Crystal  Space group  Theory  Seebeck coefficient at zero doping and 900 K with 1/τ(E) ∝ DOS(E) [μV/K]
ordered W0.75Mo0.25Se2  P-6m2, hexagonal  HSE06 + spin-orbit coupling  198